Calculated properties

crystal; space group; method; electrons per atom (filled shells, Ga 4p); band centre from the Fermi level (filled shells, Ga 4p) [eV]
Y3Co8Ga; R3m, no. 160; r2SCAN meta-GGA; 2.6; -3.12